DFT results

Ge3 Pd5 Ru1 in Amm2 was studied in r²SCAN, where its unit cell volume equals 271.1 Å³ and its number of atoms in the cell equals 18.
Within DFT-LDA, Ga1 In3 Se2 Te2 in Cm is found to have a unit cell volume of 486.1 Å³, a number of formula units Z of 2 and a volume per atom of 30.38 Å³.